Computed values

compound & symmetry & theory & result \\
\hline
CSi$_7$ & Pm & DFT (r2SCAN) & volume of the unit cell 138.4 Å³; number of formula units Z 1 \\
Au$_4$Ti$_{11}$N$_8$ & R$\bar{3}$m & DFT (PBEsol) & volume of the unit cell (hexagonal axes, Z = 3) 800.4 Å³; volume per atom 11.60 Å³ \\
Fe$_4$Co$_3$Ni & I4/mmm & DFT (PBE) & volume of the unit cell 184.6 Å³; number of formula units Z 2 \\
SiGe$_5$C$_2$ & P3m1 & DFT-LDA & volume of the unit cell (8 atoms) 141.3 Å³ \\
Ti$_3$NiS$_6$ & R$\bar{3}$ & DFT (PBEsol) & volume of the unit cell (hexagonal axes) 480.2 Å³; number of formula units Z 3 \\
CsKPdF6 & F-43m & DFT-LDA & volume of the unit cell 586.4 Å³; number of formula units Z 4 \\
Mg$_2$TiSiO$_6$ & R3 & RPBE & volume of the unit cell (hexagonal axes) 302.3 Å³; number of formula units Z 3 \\
RbFeF$_4$ & C2/c & r²SCAN+U & volume of the unit cell 368.2 Å³; number of atoms in the cell 24; volume per atom 15.34 Å³ \\
Ba$_3$Sr$_3$Te$_2$Se$_4$ & C2 & MACE-MPA-0+D3(BJ) (machine-learned potential) & volume of the unit cell 847.8 Å³; number of formula units Z 2 \\
W$_2$CuGa$_2$Al$_3$ & P$\bar{4}$m2 & revTPSS & volume of the unit cell 113.8 Å³; number of atoms in the cell 8; volume per atom 14.23 Å³ \\
Mg$_3$CoSi$_2$O$_8$ & Pmc2$_1$ & SevenNet-0 (machine-learned potential) & volume of the unit cell 301.4 Å³; number of formula units Z 2 \\
YHfIrZn & F-43m & MACE-MPA-0 (machine-learned potential) & volume of the unit cell (16 atoms) 310.5 Å³ \\